r²SCAN predicts that NbO6TiY [P21/c, No. 14] has an enthalpy of formation of -3.41 eV per atom. r²SCAN predicts that Na3AuS2 [R-3c] has an enthalpy of formation of -1.06 eV per atom. r²SCAN gives a 2D form of ordered MoSe0.25S1.25Te0.5 an enthalpy of formation of -0.76 eV per atom. HSE06 gives AlNbO6Th [Cm, No. 8] an enthalpy of formation of -3.25 eV per atom.